When Ce<sub>3</sub>Pb<sub>2</sub>Sn<sub>5</sub> in Cmmm is calculated with r²SCAN, the energy above hull is 6 meV/atom, the cohesive energy is 3.99 eV/atom, the states at Fermi level is 0.59 per eV per atom, the unenhanced Sommerfeld coefficient is 13.9 mJ/(mol K²), the density is 8.37 g/cm³ and the formation energy with spin-orbit coupling is -0.605 eV/atom. We ran r²SCAN+rVV10 on PdPtSe4 in C2/m and found that its energy above hull is 3 meV/atom, its cohesive energy is 3.94 eV/atom, its states at Fermi level is 0.31 per eV per atom, its unenhanced Sommerfeld coefficient is 4.44 mJ/(mol K²), its density is 8.40 g/cm³ and its formation energy with spin-orbit coupling is -0.376 eV/atom. Experimentally, MgHg (Pm-3m) has a formation enthalpy of -56.3 kJ/mol for MgHg (298 K, Knudsen effusion mass spectrometry). We ran r²SCAN on B2 Mg<sub>0.5</sub>Hg<sub>0.5</sub> (MgHg) and found that its energy above hull is 0.0 meV/atom, its cohesive energy is 1.31 eV/atom, its states at Fermi level is 0.31 per eV per atom, its unenhanced Sommerfeld coefficient is 1.46 mJ/(mol K²), its density is 9.09 g/cm³ and its formation energy with spin-orbit coupling is -0.279 eV/atom. We ran r²SCAN on Zr3TcZn2 in P4/mmm and found that its energy above hull is 0.0 meV/atom, its cohesive energy is 4.77 eV/atom, its states at Fermi level is 0.55 per eV per atom, its unenhanced Sommerfeld coefficient is 7.74 mJ/(mol K²) and its density is 7.64 g/cm³. We ran r²SCAN on HfNi4Pt in F-43m and found that its energy above hull is 0.0 meV/atom, its cohesive energy is 5.63 eV/atom, its states at Fermi level is 0.63 per eV per atom, its unenhanced Sommerfeld coefficient is 8.82 mJ/(mol K²), its density is 13.4 g/cm³ and its formation energy with spin-orbit coupling is -0.516 eV/atom. When CaTiTaIr<sub>2</sub> in I-4m2 is calculated with r²SCAN, the energy above hull is 0.0 meV/atom, the cohesive energy is 6.50 eV/atom, the states at Fermi level is 0.61 per eV per atom, the unenhanced Sommerfeld coefficient is 7.20 mJ/(mol K²), the density is 10.85 g/cm³ and the formation energy with spin-orbit coupling is -0.714 eV/atom. We ran r²SCAN on Sr<sub>2</sub>GaSnS<sub>5</sub> in Cmc2<sub>1</sub> and found that its energy above hull is 66 meV/atom, its cohesive energy is 4.16 eV/atom, its states at Fermi level is 0.39 per eV per atom, its unenhanced Sommerfeld coefficient is 8.37 mJ/(mol K²), its density is 4.06 g/cm³ and its formation energy with spin-orbit coupling is -1.438 eV/atom. When Zr (hex, P63/mmc) is measured, the Sommerfeld coefficient is 2.8 mJ/(mol K²). When Zr (hexagonal, P63/mmc) is measured, the cohesive energy is 6.25 eV per atom. When Zr (α, hcp, P63/mmc) is measured, the density is 6.5 g/cm³ (298 K). When Zr in P6<sub>3</sub>/mmc is calculated with r²SCAN, the energy above hull is 66 meV/atom, the cohesive energy is 5.62 eV/atom, the states at Fermi level is 1.35 per eV per atom, the unenhanced Sommerfeld coefficient is 3.18 mJ/(mol K²) and the density is 6.46 g/cm³. When Lu2Co17 (P63/mmc) is measured, the density is 9.29 g/cm³ (Th2Ni17 type, X-ray density). We ran r²SCAN on Lu2Co17 in P63/mmc and found that its energy above hull is 0.0 meV/atom, its cohesive energy is 4.77 eV/atom, its states at Fermi level is 0.86 per eV per atom, its unenhanced Sommerfeld coefficient is 38.4 mJ/(mol K²) and its density is 9.61 g/cm³. When Hf<sub>3</sub>V<sub>4</sub>P<sub>4</sub> in Immm is calculated with r²SCAN, the energy above hull is 90 meV/atom, the cohesive energy is 5.72 eV/atom, the states at Fermi level is 0.59 per eV per atom, the unenhanced Sommerfeld coefficient is 15.2 mJ/(mol K²), the density is 8.84 g/cm³ and the formation energy with spin-orbit coupling is -1.054 eV/atom. When La<sub>3</sub>Zn<sub>4</sub>In<sub>4</sub> in Immm is calculated with r²SCAN, the energy above hull is 100 meV/atom, the cohesive energy is 2.94 eV/atom, the states at Fermi level is 0.48 per eV per atom, the unenhanced Sommerfeld coefficient is 12.5 mJ/(mol K²) and the density is 7.06 g/cm³. We ran r²SCAN on Ba<sub>2</sub>ZnIn<sub>3</sub>Al<sub>4</sub> in P-4m2 and found that its energy above hull is 38 meV/atom, its cohesive energy is 3.05 eV/atom, its states at Fermi level is 0.27 per eV per atom, its unenhanced Sommerfeld coefficient is 6.4 mJ/(mol K²) and its density is 5.14 g/cm³.